First-principles data

Calculations on orthorhombic InS with PBEsol yield a unit cell volume of 184.8 Å³, a number of atoms in the cell of 8 and a volume per atom of 23.10 Å³.